formula  space group  case  theory  remark  result
PdCsBr3  C2/m  +4.5% equibiaxial strain in (100)  r²SCAN  -  minimum optical phonon frequency ω_min at the Γ point (imaginary modes negative) 15.82 1/cm; ε∞ (isotropic average) 3.346; long-wavelength index of refraction (isotropic average) 1.829
MoZrN  P4/nmm  -  SG4  -  minimum optical phonon frequency ω_min at the Γ point (imaginary modes negative) 137.6 1/cm
HgCd2Mg3Se6  P3m1  -  PBEsol  -  minimum optical phonon frequency ω_min at the Γ point (imaginary modes negative) 18.23 1/cm
ordered PbS0.25Se0.5Te0.25  P4/mmm  -  GFN1-xTB (tight binding)  -  minimum optical phonon frequency ω_min at the Γ point (imaginary modes negative) -142.6 1/cm
GeSe  P3m1  -  r2SCAN+rVV10  -  minimum optical phonon frequency ω_min at the Γ point (imaginary modes negative) 183.8 1/cm
vacancy-ordered double perovskite Cs2TeI6  -  -  PBEsol  -  minimum optical phonon frequency ω_min at the Γ point (imaginary modes negative) 12.63 1/cm
Ba2RuAlO6  Fm-3m  +3% shear strain between [110] and [001]  HSE12  not the ground state  minimum optical phonon frequency ω_min at the Γ point (imaginary modes negative) 138.2 1/cm
ZnPbTe2  R3m  -1% equibiaxial strain in (0001)  HSE06+D3  -  minimum optical phonon frequency ω_min at the Γ point (imaginary modes negative) 19.17 1/cm
Si7C  Amm2  on the lattice of Ge7C  PBEsol  -  minimum optical phonon frequency ω_min at the Γ point (imaginary modes negative) 116.9 1/cm
CuTiZr4  P4/mmm  -  PET-OMat-S (machine-learned potential)  -  minimum optical phonon frequency ω_min at the Γ point (imaginary modes negative) 70.36 1/cm
SrSiSn3  Fmm2  -  PBEsol  -  minimum optical phonon frequency ω_min at the Γ point (imaginary modes negative) 42.59 1/cm
TaRu3  P63/mmc  -  PBEsol  -  minimum optical phonon frequency ω_min at the Γ point (imaginary modes negative) 50.45 1/cm
CdZn3Te4  Pm  on the lattice of MgZn3Te4  r²SCAN  -  minimum optical phonon frequency ω_min at the Γ point (imaginary modes negative) 32.20 1/cm; ε∞ (isotropic average) 7.597; long-wavelength index of refraction (isotropic average) 2.756
Ga3CuAs2Se2  P-4m2  4.5 GPa  r²SCAN  -  minimum optical phonon frequency ω_min at the Γ point (imaginary modes negative) 54.05 1/cm
ordered CdSn0.5Si0.5P2  I-4  +2.4% equibiaxial strain in (110)  r²SCAN  -  minimum optical phonon frequency ω_min at the Γ point (imaginary modes negative) 64.20 1/cm
Rb3SbSe4  I-43m  -  PBEsol  -  minimum optical phonon frequency ω_min at the Γ point (imaginary modes negative) 44.18 1/cm; ε∞ (isotropic average) 4.713; long-wavelength index of refraction (isotropic average) 2.171; extraordinary minus ordinary refractive index 0.000